Calculations on GaIn2N3 (Cc) with DFT-PBEsol yield a conventional cell volume (24 atoms) of 335.8 Å³.
With r2SCAN+rVV10, we obtain for BeAl₂As₂Te (P3m1, trigonal) a unit cell volume (6 atoms) of 136.0 Å³.
Calculations on Pb₂HfO₄ (I4/mmm, tetragonal) with DFT-PBEsol yield a volume of the unit cell (Z = 2) of 213.3 Å³.
With DFT-PBEsol, we obtain for Mn₅Ta (P6̄2m, hexagonal) a volume of the conventional unit cell (Z = 1) of 70.76 Å³ and a volume per atom of 11.79 Å³.
Calculations on NiFeOF₃ (Pmn2₁, orthorhombic) with r2SCAN+U yield a conventional cell volume (12 atoms) of 132.8 Å³.
With rev-vdW-DF2, we obtain for ThCr2Si2-type BaRu2As2 (I4/mmm) a cell volume V (10 atoms) of 217.5 Å³.
With vdW-DF-cx, we obtain for magnesium hafnate (R3c, rhombohedral) a unit cell volume (hexagonal axes, Z = 6) of 342.3 Å³.
Calculations on Ge7C (Pm) with DFT (LDA) yield a cell volume V (8 atoms) of 151.0 Å³.
With DFT-r2SCAN, we obtain for CaCu₂Sn₂ (C2/m, monoclinic) a unit cell volume of 211.3 Å³ and a number of formula units Z of 2.
With HISS, we obtain for SrMg2Ag2 (I4/mmm) a volume of the unit cell of 257.3 Å³, a number of atoms in the cell of 10 and a volume per atom of 25.73 Å³.
Calculations on Al₄PAs₃ (Cm, monoclinic) with GFN1-xTB (tight binding) yield a unit-cell volume of 344.7 Å³ and a number of formula units Z of 2.
Calculations on Ir3V2O10 (P42/mnm) with DFT-r2SCAN yield a volume of the conventional unit cell of 308.7 Å³ and a number of atoms in the cell of 30.
Calculations on Rh₂GaB₂ (I4/mmm, tetragonal) with r2SCAN+D3(BJ)-ATM yield a unit cell volume of 109.9 Å³, a number of formula units Z of 2 and a volume per atom of 10.99 Å³.
Calculations on Fe5RhPd2 (I4/mmm) with MACE-MPA-0 (machine-learned potential) yield a volume of the conventional unit cell (16 atoms) of 215.1 Å³.
With DFT-PBEsol, we obtain for Cu4Cd3SnBi4 (P-43m) a conventional cell volume of 269.5 Å³ and a number of atoms in the cell of 12.
Calculations on Ba₂Eu₂BiSbO (I4mm, tetragonal) with r2SCAN+rVV10 yield a conventional cell volume of 448.4 Å³ and a number of formula units Z of 2.
Calculations on Sr4Zn3Ge (C2/m) with DFT-r2SCAN yield a unit cell volume of 984.3 Å³, a number of formula units Z of 4 and a volume per atom of 30.76 Å³.
Calculations on Mg₄TiSiO₈ (F4̄3m, cubic) with MACE-MPA-0+D3(BJ) (machine-learned potential) yield a volume of the conventional unit cell (56 atoms) of 564.4 Å³.
With DFT-r2SCAN, we obtain for RuCo4Al5 (P4/mmm) a volume of the conventional unit cell (Z = 1) of 117.1 Å³.
Calculations on TiWVC₂ (R3m, rhombohedral) with PET-MAD-S 1.6 (machine-learned potential) yield a conventional cell volume (hexagonal axes, Z = 3) of 166.3 Å³ and a volume per atom of 11.09 Å³.
With DFT-PBEsol, we obtain for CdGa₂Se₂Te₂ (C2, monoclinic) a unit cell volume of 397.0 Å³ and a number of atoms in the cell of 14.
Calculations on NiPtSi (P6̄2m, hexagonal) with DFT-r2SCAN yield a unit-cell volume of 113.3 Å³, a number of formula units Z of 3 and a volume per atom of 12.59 Å³.
Calculations on CsCl-type MgRh (Pm3̄m, cubic) with DFT-r2SCAN yield a volume of the conventional unit cell (2 atoms) of 29.50 Å³.
Calculations on Ba₂NiAs₂ (Cmcm, orthorhombic) with DFT-r2SCAN yield a cell volume of 526.0 Å³ and a number of atoms in the cell of 20.